Calculated properties

HfGeO4 (space group C2/c) by MS2 → calculated largest gap near EF 4.654 eV, calculated electronic gap between occupied and empty levels 4.654 eV
CoMgO3 (space group P-1) by r2SCAN+U → mean local plus induced spin moment per Co atom 1 μB
RbC (space group P-62m) by HSE06+BSE → binding energy E_bind of the lowest momentum-direct exciton 1.295 eV, n at 589 nm including e–h interaction 1.815
Pt2Si3 (0001) covered by Ti3Al (0001) by r2SCAN+rVV10 → work of separation 3.54 J m-2, shortest film–substrate distance 2.38 Å, contact potential difference Φ(Ti3Al) − Φ(Pt2Si3) -0.09 eV